AgCrF6 (P-1); r2SCAN+U+rVV10; theoretical least direct gap: 0.72 eV